| crystal | symmetry | functional | result |
|---|---|---|---|
| tetragonal Sr3Ca5 | P4mm | r2SCAN | volume of the unit cell 383.4 Å³; number of formula units Z 1 |
| monoclinic HfZrNiP | P2_1/m | PBE | unit cell volume 132.4 Å³; number of atoms in the cell 8 |
| zircon terbium vanadate | - | rVV10 | unit cell volume 332.2 Å³; number of formula units Z 4; volume per atom 13.84 Å³ |
| tetragonal Mg2Ru2P | P4/mbm | r2SCAN | unit-cell volume 156.4 Å³; number of atoms in the cell 10 |
| triclinic Mn7(HPO4)4(PO4)2 | P-1 | r2SCAN+U | cell volume V 453.1 Å³; number of formula units Z 1 |
| tetragonal YRuZn2 | I4/mmm | PBEsol | unit cell volume (8 atoms) 130.6 Å³ |
| Nb6SeS | Pm-3 | SevenNet-l3i5 (machine-learned potential) | unit cell volume 134.3 Å³; number of formula units Z 1; volume per atom 16.79 Å³ |
| HfTi2Hg3 | P4/mmm | PET-OMat-S (machine-learned potential) | unit cell volume (Z = 1) 117.9 Å³ |
| orthorhombic NiFe | Cmmm | PBE | cell volume (Z = 6) 136.2 Å³ |
| tetragonal calcium fluoride | I4/mmm | PBE | unit cell volume (6 atoms) 74.34 Å³ |
| monoclinic SiGe3O8 | C2 | PBEsol | volume of the conventional unit cell 353.2 Å³; number of formula units Z 2 |
| cubic MgAu2Al | Fm-3m | r2SCAN | unit-cell volume 266.6 Å³; number of formula units Z 4 |
| CuTe | Fm-3m | PET-MAD-S 1.6 (machine-learned potential) | cell volume 163.9 Å³; number of formula units Z 4 |
| tetragonal ErCr4Al8 | I4/mmm | r2SCAN | unit cell volume (26 atoms) 418.3 Å³ |
| orthorhombic carbon dioxide | Pbcn | rev-vdW-DF2 | unit-cell volume (Z = 4) 174.6 Å³ |
| tetragonal K2ICl2 | I4/m | r2SCAN | unit cell volume (20 atoms) 696.0 Å³; volume per atom 34.80 Å³ |
| tetragonal KLiZnS2 | I-4m2 | PBEsol | unit cell volume 199.7 Å³; number of atoms in the cell 10 |
| rhombohedral CuScTe2 | R3m | MACE-MPA-0 (machine-learned potential) | cell volume V (hexagonal axes) 370.7 Å³; number of atoms in the cell 12 |
| tetragonal KYBiTaO6 | P4mm | PBE | volume of the unit cell (10 atoms) 174.1 Å³ |
| orthorhombic Co2ZnSi | Cmmm | rMS-RPBEl | unit cell volume 87.60 Å³; number of formula units Z 2 |
| trigonal InGaAs2 | P3m1 | PET-OMat-S (machine-learned potential) | cell volume 107.1 Å³; number of formula units Z 1; volume per atom 26.77 Å³ |
| chalcopyrite beryllium silicon nitride | - | SG4 | conventional cell volume 132.4 Å³; number of atoms in the cell 16 |
| tetragonal B3N2P | I-4m2 | AM05 | volume of the conventional unit cell 91.00 Å³; number of formula units Z 2; volume per atom 7.584 Å³ |
| AlB2-type niobium diboride | - | PBEsol | unit-cell volume (3 atoms) 27.28 Å³ |